compound; symmetry; functional; result
CuPt-ordered InAlP2; No. 160; PET-MAD-S 1.6 (machine-learned potential); cell volume (hexagonal axes, 12 atoms) 276.3 Å³
ullmannite-type NiSbSe; -; DFT-r2SCAN; "cell volume 227.0 Å³; number of formula units Z 4; volume per atom 18.92 Å³"
In2GaAlP4; Pmm2; PET-OMAD-S (machine-learned potential); "cell volume 181.7 Å³; number of formula units Z 1; volume per atom 22.72 Å³"
Cs2CuBeF6; No. 11; DFT-r2SCAN; cell volume (20 atoms) 419.6 Å³
Ir2Cu3Al3; P3m1; DFT (LDA); "cell volume 110.7 Å³; number of atoms in the cell 8; volume per atom 13.84 Å³"
Y12Co5In; No. 71; DFT-r2SCAN; "cell volume (Z = 2) 897.1 Å³; volume per atom 24.92 Å³"
Mg8Pd2In; No. 12; DFT-r2SCAN; "cell volume 436.0 Å³; number of atoms in the cell 22; volume per atom 19.82 Å³"
lillianite Pb3Bi2S6; -; rVV10; "cell volume 1188 Å³; number of formula units Z 4; volume per atom 26.99 Å³"
K2PtP2; No. 63; DFT-r2SCAN; "cell volume (20 atoms) 528.9 Å³; volume per atom 26.44 Å³"
Ca4Ag2Au; R-3m; DFT-r2SCAN; "cell volume (hexagonal axes) 583.4 Å³; number of atoms in the cell 21"
NbRu5Si4; No. 123; BEEF-vdW; "cell volume 133.2 Å³; number of atoms in the cell 10"
C4H4N8; P21/c; r2SCAN+rVV10; "cell volume 314.2 Å³; number of formula units Z 2"
Y4C2SSe; P-6m2; DFT-r2SCAN; cell volume (8 atoms) 158.2 Å³
NaV2F6; No. 149; r2SCAN+U; cell volume (Z = 1) 106.8 Å³
Li2CaO2; No. 164; DFT-r2SCAN; cell volume (Z = 1) 52.10 Å³
Cd4TeSe3; No. 215; PET-OMat-S (machine-learned potential); "cell volume 251.6 Å³; number of formula units Z 1"
Ti3Fe4Si; No. 123; DFT-r2SCAN; cell volume (8 atoms) 95.92 Å³
NaSc26Bi13; No. 139; r2SCAN+rVV10; "cell volume 1943 Å³; number of atoms in the cell 80"
RaSr4O5; No. 12; DFT-PBEsol; "cell volume 361.5 Å³; number of atoms in the cell 20; volume per atom 18.07 Å³"
V6PtMg; Pm-3; MACE-MPA-0 (machine-learned potential); "cell volume 115.0 Å³; number of atoms in the cell 8"
Sr2Ni4SnSb3; P-4m2; DFT-r2SCAN; "cell volume 205.4 Å³; number of atoms in the cell 10"
Cr3Ga; No. 223; PET-OMat-S (machine-learned potential); "cell volume 96.68 Å³; number of formula units Z 2"
YSi; No. 11; DFT-r2SCAN; cell volume (4 atoms) 86.92 Å³
RuW3Ni2Ag2Al8; No. 69; BEEF-vdW; "cell volume (Z = 4) 944.8 Å³; volume per atom 14.76 Å³"